First-principles data

With DFT (r2SCAN), we obtain for SrAu10Ge2 (space group Fmmm) a quadrupole coupling size (Ge) of 19.0 MHz and a highest NQR line (Ge) of 2.95 MHz.
With HSEsol+SOC, we obtain for NiAuIn4 (space group P4/mmm) a theoretical band gap of 0.0 eV.
With DFT (r2SCAN), we obtain for CoPd5Pb2Bi2Se4 (space group C2) a largest atomic moment of 1.71 μB, a magnetisation of 0.06 T, a size of the spin polarisation at Fermi level of 14 % and a lead of parallel spins over the best other order of 4.8 meV per magnetic atom.
Calculations on Mn5GeSi2 (space group Cmcm) with r²SCAN+rVV10 yield a density of 6.48 g/cm³, an energy above competing phases of 4 meV/atom, a cohesive energy of 4.21 eV/atom and a states at Fermi level of 0.33 per eV per atom.
With r²SCAN + spin-orbit coupling, we obtain for MnIrP (space group Pnma) a bound on the energy product of 200 kJ/m³ and a spin magnetisation of 1.00 T.
Calculations on ordered CeCoSi0.5Ge0.5H (space group P4mm) ((1+1) SL) with SCAN yield a density of states within about 0.4 eV of the Fermi level of 2.499 states/eV per atom.
With DFT (r2SCAN), we obtain for ordered Ba1.5Ca0.5PbO3 (space group P-3m1) an electron mass (in the ab plane) of 0.50 m_e and an electron mass (along c) of 0.97 m_e.
With r²SCAN+rVV10, we obtain for RbPd2Te3 (space group R-3m) a shear modulus of 12.8 GPa, a Young's modulus of 32.9 GPa, a Poisson ratio of 0.29, a density of 6.18 g/cm³, a hydrostatic bulk modulus of 23.0 GPa and a universal anisotropy index of 1.2.
With DFT (r2SCAN), we obtain for Ni6ZnGe (space group P-6m2) an electrons per atom (filled shells, Ge 4p) of 3.2 and a band centre from the Fermi level (filled shells, Ge 4p) of -4.87 eV.
Calculations on In in place of Ge at the interface of NiGe(212) on Ge(001) (1.55×10¹⁴ per cm²) with hybrid DFT (HSE06) (remark: a coarse k-mesh; an idealized interface; the same calculation in r2SCAN failed its lab check) yield a shift of the electron barrier (doped less clean) of 0.04 eV.
Calculations on Y3C4(100) (space group P4/mnc) (Y3C3 termination above 2 C, Y3C3, Y3C4, Y3C3, 2 C, Y3C3, Y3C3, 2 C, Y3C3, Y3C4, Y3C3, 2 C, Y3C3 and 2 Y) with DFT (r2SCAN) yield an outer atoms move out from slab middle (Y) of -0.12 Å.
Calculations on CaLaIn4 (space group Imm2) (uniaxially strained by -2% along [100]) with PET-MAD-S 1.6 (machine-learned potential) yield a lowest optical phonon at the zone centre (negative if imaginary) of 57.32 cm⁻¹.
With DFT (r2SCAN), we obtain for Mg3Pt2In (space group Fd-3m) an interband ε2 (0.5 eV) of 102, an interband ε2 (0.75 eV) of 55, an interband ε2 (1 eV) of 39, an interband ε2 (1.25 eV) of 34, an interband ε2 (1.5 eV) of 30 and an interband ε2 (2 eV) of 20.
Calculations on K2ZrV2O8 (space group P-3) with DFT (r2SCAN) yield a nearest neighbours (V–O) of 1.65 Å, a nearest neighbours (Zr–O) of 2.09 Å and a nearest neighbours (K–O) of 2.64 Å.
With hybrid DFT (HSE06), we obtain for LiICl2 (space group P6_3/mmc) (at 0.5 GPa) a volume of 27 Å³ per atom.
With r²SCAN with HSE06 band edges, we obtain for interstitial P in Ga2SbP (space group I-42d) (in the growth that favours it most) a formation energy with Fermi level in mid gap of 3.05 eV.
Calculations on Mg2Zn4S5Se (space group Pmm2) with DFT (PBEsol) yield a formation energy of -0.8 eV per atom.
Calculations on Ag2GeTe2S (space group Cmc2_1) with r²SCAN + spin-orbit coupling (remark: The undoped crystal's own electrons and holes change the coefficient by 10 μV/K or more up to 10¹⁸ per cm³ at 300 K, up to 10¹⁹ at 600 K and up to 10²⁰ at 900 K, and the second set's often at heavier doping and lower temperature too. Those values, of which some even have their sign reversed, hang on the gap, and on giving electrons and holes the same relaxation time. r2SCAN usually makes a gap too narrow. HSE06 gives these bands a gap of 0.62 eV) yield a undoped Seebeck coefficient (300 K) of -274 μV/K, a undoped Seebeck coefficient (600 K) of -136 μV/K and a undoped Seebeck coefficient (900 K) of -55 μV/K.
With hybrid DFT (HSE06), we obtain for Sc2(SeO3)(SeO4)(TeO3) (space group P2_1/c) a theoretical band gap of 5.4 eV.
Calculations on Rb2NaInBr4 (space group P2/m) with optB88-vdW yield a volume of 36 Å³ per atom.
With PBEsol+DMFT, we obtain for Ti2NbSiGe5 (space group C2) (at 8 GPa) a largest lasting moment of a d shell in the paramagnet of 0.094 μB, a largest instantaneous moment of a d shell of 1.719 μB and a mass enhancement of the quasiparticles of 1.091.
With DFT (r2SCAN), we obtain for Co2PdSi2 (space group P4/mbm) a formation energy of -0.4 eV per atom.
With hybrid DFT (HSE06), we obtain for N3SO2F (space group Cc) a theoretical least direct gap of 6.14 eV and a theoretical band gap with spin-orbit coupling of 6.07 eV.
With DFT (r2SCAN), we obtain for CsAc(CO3)2 (space group C2/c) an elastic constant (C11) of 85.2 GPa, an elastic constant (C12) of 74.3 GPa, an elastic constant (C13) of 21.4 GPa, an elastic constant (C22) of 92.9 GPa, an elastic constant (C23) of 14.1 GPa and an elastic constant (C33) of 58.6 GPa.